Formula	Symmetry	Case	Theory	WF [eV]
N<sub>5</sub>Nb<sub>4</sub>V	P6<sub>3</sub>/mmc	(10-12)-oriented surface	DFT (r2SCAN)	4.3
B<sub>6</sub>Re<sub>2</sub>Ru	Cmcm	(110)-oriented surface	DFT (r2SCAN)	5.0